* SrPd3S4 (strontium palladium sulfide) (space group Pm-3n): DFT-r2SCAN shear modulus 40 GPa, Young's modulus of elasticity 107 GPa
* PrPd2As2 (praseodymium palladium arsenide) (space group I4/mmm), (103) face: DFT-r2SCAN work function Φ 4.0 eV
* C14H10N2O4S (space group P-1): r²SCAN+rVV10 electron effective mass at 15° from the normal to the ac plane 15 m_0, effective electron mass at 6° to the a direction 48 m_0
* HfTa6Mo2 (space group C2/m): DFT-r2SCAN average Hf Bader charge 1.05 e, average Ta Bader charge 0.09 e, average Mo Bader charge -0.79 e
* Ba2SrCaS4 (barium strontium calcium sulfide) (space group P2/m): DFT-r2SCAN lowest q = 0 optical phonon frequency ν_opt (minus sign if imaginary) 69.83 cm^-1
* K2AgPSe4 (space group Fddd): r²SCAN+rVV10 energy above the hull (EAH) 22 meV atom⁻¹, cohesive energy 3.16 eV/atom, mass density 3.86 g/cm³
* SrFe2OSe2 (space group Pmmn): DFT-r2SCAN mean Sr Bader volume 18.2 Å³, mean Fe Bader volume 13.5 Å³, mean O Bader volume 15.6 Å³, mean Se Bader volume 31.7 Å³
* K2MoOF5 (space group I4mm): DFT-r2SCAN lowest q = 0 optical phonon frequency ν_opt (minus sign if imaginary) -50.50 cm^-1
* TiSnGeO6 (space group P-31c), electrons as charge carriers: HSE06 + spin-orbit coupling thermoelectric power (TEP) at 300 K with doping of 1e+18 per cubic centimetre -534 μV K⁻¹, thermoelectric power (TEP) at 300 K with doping of 1e+19 per cubic centimetre -338 μV K⁻¹, thermoelectric power (TEP) at 300 K with doping of 1e+20 per cubic centimetre -156 μV K⁻¹, thermoelectric power (TEP) at 300 K with doping of 1e+21 per cubic centimetre -47 μV K⁻¹
* orthorhombic La2TiO5, substitutional niobium on the titanium site: DD-RSH-CAM (+/0) level relative to the valence band maximum 4.94 eV, (+/0) level's depth below the conduction band minimum 1.83 eV, (0/-) level relative to the valence band maximum 5.71 eV
* Ca4Mn3RuSi4 (calcium manganese ruthenium silicide) (space group P-4m2): DFT-r2SCAN Drude plasma energy ħΩ_p 1.97 eV, √⟨v_F²⟩ 3.39 ×10⁵ m/s, ρλ 44.4 ×10⁻¹⁶ Ω m², smallest principal plasma frequency 0.40 eV, largest intraband plasma frequency 2.39 eV, best-axis ρλ 30.1 ×10⁻¹⁶ Ω m²
* TlBaPuCl6 (thallium barium plutonium chloride) (space group P-31c): r²SCAN+rVV10 ΔH_f -2.3 eV/atom